Simulation summary

Q: What does r2SCAN with the coupling to phonons give for tetragonal Ag₄Ga in I4/m, tetragonal?
A: The Sommerfeld coefficient γ in r2SCAN, with any correction for spin-orbit coupling is 4.53 mJ/(mol K²).

Task: estimate the r2SCAN with the coupling to phonons result for tetragonal Sc₂MgSi₂ in P4/mbm, tetragonal.
Answer: Sommerfeld coefficient γ in r2SCAN, with any correction for spin-orbit coupling 4.25 mJ/(mol K²)

Task: estimate the Eliashberg theory (on r2SCAN's linear response, with PBEsol's spin-orbit correction) result for tetragonal VIr₈ in I4/mmm, tetragonal.
Answer: Sommerfeld coefficient γ in r2SCAN, with any correction for spin-orbit coupling 24.25 mJ/(mol K²), superconducting temperature by anisotropic Eliashberg theory in r2SCAN, with any correction for spin-orbit coupling 1.4 K, electron-phonon coupling λ in r2SCAN, with any correction for spin-orbit coupling 0.50, superconducting temperature by isotropic Eliashberg theory in r2SCAN, with any correction for spin-orbit coupling 1.4 K, London penetration depth without defects in r2SCAN, with any correction for spin-orbit coupling 47 nm and coherence length without defects in r2SCAN, with any correction for spin-orbit coupling 287 nm

Task: estimate the Eliashberg theory (on r2SCAN's linear response, with PBEsol's spin-orbit correction) result for tetragonal Ba₂Hg in I4/mmm, tetragonal.
Answer: Sommerfeld coefficient γ in r2SCAN, with any correction for spin-orbit coupling 8.85 mJ/(mol K²), superconducting temperature by anisotropic Eliashberg theory in r2SCAN, with any correction for spin-orbit coupling 0.0 K, electron-phonon coupling λ 0.36, superconducting temperature by isotropic Eliashberg theory 0.0 K, product of λ and the phonons' mean square energy in r2SCAN, with any correction for spin-orbit coupling 16 meV² and logarithmic mean energy of the phonons that couple in r2SCAN, with any correction for spin-orbit coupling 5.8 meV

Task: estimate the r2SCAN with the coupling to phonons result for hexagonal Y₃InN₂ in P6₃/mmc, hexagonal.
Answer: Sommerfeld coefficient γ in r2SCAN, with any correction for spin-orbit coupling 7.36 mJ/(mol K²)

Task: estimate the r2SCAN with the coupling to phonons result for tetragonal ScCu₂ in I4/mmm, tetragonal.
Answer: Sommerfeld coefficient γ in r2SCAN, with any correction for spin-orbit coupling 3.23 mJ/(mol K²)

Task: estimate the Eliashberg theory (on r2SCAN's linear response, with PBEsol's spin-orbit correction) result for Y4AuAl12 in Im-3m.
Answer: Sommerfeld coefficient γ in r2SCAN, with any correction for spin-orbit coupling 14.87 mJ/(mol K²), superconducting temperature by anisotropic Eliashberg theory in r2SCAN, with any correction for spin-orbit coupling 0.0 K, electron-phonon coupling λ 0.27, superconducting temperature by isotropic Eliashberg theory 0.0 K, product of λ and the phonons' mean square energy in r2SCAN, with any correction for spin-orbit coupling 195 meV² and logarithmic mean energy of the phonons that couple in r2SCAN, with any correction for spin-orbit coupling 21.6 meV